First-principles data

compound, space group, system, theory, remark, result, expt.
orthorhombic Ba2Zn5Si, Cmcm, -, r2SCAN, -, reflectance (450 nm) 49 %; reflectance (550 nm) 58 %; reflectance (633 nm) 66 %; reflectance (650 nm) 66 %, -
Si, -, aluminum–zinc defect pair (Al_Si–Zn_Si), HSE06, -, binding energy (positive if they attract) (Fermi level at the valence band's top) 1.13 eV; binding energy (positive if they attract) (Fermi level at mid-gap) 0.67 eV; binding energy (positive if they attract) (Fermi level at the conduction band's bottom) -0.42 eV; binding energy (positive if they attract) (between neutral defects) 1.13 eV, -
monoclinic W2Ta2C3, C2/m, -, r2SCAN, -, elastic Debye temperature 488.1 K, -
monoclinic SrLaC4, C2/m, -, r2SCAN, -, elastic constant (C11) 169 GPa; elastic constant (C12) 27.7 GPa; elastic constant (C13) 75.3 GPa; elastic constant (C22) 123 GPa; elastic constant (C23) 39.3 GPa; elastic constant (C33) 99.5 GPa, -
cubic CoNi3H8, Pm-3m, -, PBEsol, -, density 6.34 g/cm³; energy above competing phases 34 meV/atom; states at Fermi level 0.20 per eV per atom, -
tetragonal CaLa2Pt2, P4/mbm, -, r2SCAN, -, plasma frequency 3.04 eV; rms Fermi velocity 3.53 ×10⁵ m/s; resistivity times mean free path 20.1 ×10⁻¹⁶ Ω m²; lowest plasma frequency 2.99 eV; highest plasma frequency 3.13 eV; resistivity times mean free path along best axis 19.0 ×10⁻¹⁶ Ω m², -
monoclinic KLa2Ga3Ge5As4O2, P2/m, -, HSE06, -, net moment 0.00 μB/atom, -
monoclinic Cd2Si2As3P, C2, -, B3LYP, -, volume 24.3 Å³/atom, -
CoSbS, P213, -, r2SCAN, -, powder d 48.4 pm/V; largest d with pump and harmonic polarised alike 66.1 pm/V; refractive index 4.55; Miller ratio 0.006 pm/V, -
rhombohedral PtBi2Se, R-3m, -, r2SCAN+rVV10, -, states at the Fermi level per eV per atom of its element (Pt 5d) 0.19; states at the Fermi level per eV per atom of its element (Bi 6s) 0.026; states at the Fermi level per eV per atom of its element (Bi 6p) 0.50; states at the Fermi level per eV per atom of its element (Se 4p) 0.32, -
BaCa2Se3, P-3m1, "(10-10) surface, ending in Se (out of CaSe) over Ca (out of CaSe) and BaSe, from the bulk band edges", r2SCAN+rVV10, -, surface ionization energy 6.38 eV, -
monoclinic Gd2O3, C2/m, -, "r2SCAN, with HSE06's ε∞", -, static permittivity 26.1, Gd2O3 (Ia-3): static permittivity = 12 (approximate)
anatase TiO2, I41/amd, magnesium–hydrogen defect pair (Mg_Ti–H_i), HSE06, the host may rearrange around Mg_Ti–H_i(+1), binding energy (positive if they attract) (Mg_Ti(0) + H_i(+1) → Mg_Ti–H_i(+1)) 0.21 eV, -
rhombohedral Li2ScIO6, R3, "oxygen vacancy (V_O), site 9b at 0.05 0.68 0.29", DD-RSH-CAM, further charges may be stable, transition level above valence band (+2/+1) 3.13 eV; transition level below conduction band (+2/+1) 3.39 eV; transition level above valence band (+1/0) 3.37 eV; transition level below conduction band (+1/0) 3.14 eV, -
monoclinic Rh6Ir2Zn, C2/m, -, r2SCAN, -, reflectance (450 nm) 73 %; reflectance (550 nm) 77 %; reflectance (633 nm) 79 %; reflectance (650 nm) 79 %, -
tetragonal ScMg3Pd4, P4/mmm, -, r2SCAN, -, volume 16.3 Å³/atom, -
Cs4Ag2AsP, Amm2, -, r2SCAN+rVV10, -, mean electron mass 0.41 m_e, -
benitoite-type BaSi4O9, -, hole-type charge carriers, r2SCAN + spin-orbit coupling, -, Seebeck coefficient at 900 K (doping 1e+18 per cm³) 802 μV/K; Seebeck coefficient at 900 K (doping 1e+19 per cm³) 603 μV/K; Seebeck coefficient at 900 K (doping 1e+20 per cm³) 405 μV/K; Seebeck coefficient at 900 K (doping 1e+21 per cm³) 210 μV/K, -
tetragonal BeCd4Te5, I-4, -, PET-MAD-S 1.6 (machine-learned potential), without LO-TO splitting, top optical phonon 397 cm-1, -
BaSbSe2F, P-1, electrons, r2SCAN + spin-orbit coupling, -, Seebeck coefficient at 600 K (doping 1e+18 per cm³) -567 μV/K; Seebeck coefficient at 600 K (doping 1e+19 per cm³) -370 μV/K; Seebeck coefficient at 600 K (doping 1e+20 per cm³) -186 μV/K; Seebeck coefficient at 600 K (doping 1e+21 per cm³) -83 μV/K, -
monoclinic Na2EuO3, C2/c, -, r2SCAN, -, net moment 0.83 μB/atom, -
hexagonal Mg3IrIn3Ge2, P-62m, -, r2SCAN, -, quadrupole coupling size (In) 153 MHz; highest NQR line (In) 24.3 MHz; field gradient's asymmetry (Ge) 0.00, -
orthorhombic GeOF2, Pnna, -, r2SCAN+rVV10 and r2SCAN, -, strongest infrared line 818 cm-1; strongest infrared line's intensity 323 km/mol; total infrared intensity 1045 km/mol; highest polar longitudinal frequency 916 cm-1, -
zinc-blende MgSe, F-43m, -, "a model fitted to full electron-phonon transport (PBEsol, on bands fitted to HSE06's, with spin-orbit coupling)", -, "best power factor with holes, as a mean over directions, by a model fitted to full matrix elements 5.7 μW/(cm K²)", -